## OsLa2Ca7 (space group P-6m2)
r²SCAN results
cell volume V: 408.3 Å³
number of atoms in the cell: 10
volume per atom: 40.83 Å³

## HgSn2Pb3Te6 (space group C2/m)
r²SCAN results
cell volume V: 789.4 Å³
number of formula units Z: 2

## Pd2InAu (space group P4/mmm)
vdW-DF2 results
unit cell volume (Z = 1): 77.10 Å³
volume per atom: 19.28 Å³

## neptunium dioxide (space group Fm-3m)
HSEsol results
cell volume V (Z = 4): 155.0 Å³

## SiGe (space group P3m1)
GGA-PBEsol results
cell volume V: 171.4 Å³
number of atoms in the cell: 8
volume per atom: 21.43 Å³

## Ag3Li3F13 (space group P-1)
r²SCAN results
volume of the unit cell (19 atoms): 241.7 Å³

## tin dioxide (space group P3221)
MACE-MPA-0 (machine-learned potential) results
unit cell volume (Z = 3): 174.2 Å³
volume per atom: 19.35 Å³

## 51R-silicon carbide
r²SCAN results
unit-cell volume (hexagonal axes): 1054 Å³
number of formula units Z: 51
volume per atom: 10.33 Å³

## CdLaPO (space group P4/nmm)
r²SCAN results
unit cell volume (8 atoms): 159.6 Å³

## In4Ag9 (space group P-43m)
r²SCAN results
unit cell volume: 978.1 Å³
number of atoms in the cell: 52

## orthorhombic nickel germanide
r²SCAN results
cell volume: 106.3 Å³
number of formula units Z: 4
volume per atom: 13.29 Å³

## BaZrO3 (space group R-3c)
GGA-PBEsol results
cell volume (hexagonal axes): 437.3 Å³
number of atoms in the cell: 30